Calculated properties

Crystal	Symmetry	System	Theory	Result	measured
Rh-Ag compound RhAg	P-3m1	-	rSCAN	electronic density of states near the Fermi level (within about 0.2 eV) 1.079 states/eV per atom; average Fermi velocity 3.494 10⁵ m/s	-
niobium silicide (Nb2Si)	P6_3/mmc	-	rSCAN	electronic density of states near the Fermi level (within about 0.2 eV) 0.817 states/eV per atom	-
Mg-Ta-Co compound MgTaCo6	P4/mmm	-	PBEsol	electronic density of states near the Fermi level (within about 0.2 eV) 1.278 states/eV per atom; spin polarization ratio near the Fermi energy -79.16 %; Voigt–Reuss–Hill shear modulus 76.32 GPa; VRH-averaged elastic modulus E 203.4 GPa; single-crystal elastic constant C11 264.8 GPa; single-crystal elastic constant C12 171.1 GPa	-
Ga4NP2Sb	P3m1	-1% uniaxial strain parallel to [1-100]	vdW-DF2	electronic density of states near the Fermi level (within about 0.2 eV) 0.119 states/eV per atom	-
NbZrSTe3	P3m1	on the lattice of NbPtSTe3	r2SCAN+rVV10	electronic density of states near the Fermi level (within about 0.2 eV) 0.696 states/eV per atom	-
anti-ThCr2Si2-type Er2BiO2	-	-	AM05+U	electronic density of states near the Fermi level (within about 0.2 eV) 1.934 states/eV per atom; spin polarization ratio near the Fermi energy -90.54 %; maximum atom-resolved spin moment 2.678 μ_B	-
Ti-Ir compound TiIr	-	(010)-oriented film, approximately 8 Å in thickness, {110}-oriented in the parent tetragonal frame, cobalt in place of the outermost iridium	PBEsol	electronic density of states near the Fermi level (within about 0.2 eV) 1.190 states/eV per atom	-
C38-type MnAlGe	-	-1% uniaxial strain parallel to [100]	TASK	electronic density of states near the Fermi level (within about 0.2 eV) 0.410 states/eV per atom; spin polarization ratio near the Fermi energy -27.19 %; maximum atom-resolved spin moment 3.139 μ_B	unstrained MnAlGe (Cu2Sb type, P4/nmm): ordered moment = 1.7 μB (for Mn, M(I) site)
Sc-Co compound Sc2Co	I4/mcm	cell parameters taken from Nb2Co	HSE06	electronic density of states near the Fermi level (within about 0.2 eV) 0.664 states/eV per atom	-
ZnNi	R-3m	-	vdW-DF-C09	electronic density of states near the Fermi level (within about 0.2 eV) 0.726 states/eV per atom	-
Ta-Ru compound TaRu2	P6_422	-	rVV10	electronic density of states near the Fermi level (within about 0.2 eV) 1.234 states/eV per atom	-
hafnium zirconium oxide (HfZr3O)	Pm-3m	-	LDA	electronic density of states near the Fermi level (within about 0.2 eV) 0.744 states/eV per atom; Voigt–Reuss–Hill shear modulus 72.39 GPa; VRH-averaged elastic modulus E 186.9 GPa; single-crystal elastic constant C11 227.6 GPa; single-crystal elastic constant C12 110.0 GPa; single-crystal elastic constant C44 83.19 GPa	-
Mn-Co compound Mn5Co	P-62m	[0001]–[11-20] shear strain: +3%	r2SCAN	electronic density of states near the Fermi level (within about 0.2 eV) 1.220 states/eV per atom; strain energy 4.259 meV per atom; τ_shear 4.275 GPa	-
Sc-Hf-Pt compound Sc2HfPt3	Immm	-	SOGGA11	electronic density of states near the Fermi level (within about 0.2 eV) 0.544 states/eV per atom	-
Pt-Pd-Zn compound Pt5Pd2Zn	I4/mmm	biaxial ε∥ = -1.2%, (100) plane	SOGGA11	electronic density of states near the Fermi level (within about 0.2 eV) 0.993 states/eV per atom	-
cobalt platinum titanium silicide (Co2PtTiSi2)	P-4m2	cell parameters taken from Co2PtNiSi2	rSCAN	electronic density of states near the Fermi level (within about 0.2 eV) 0.828 states/eV per atom	-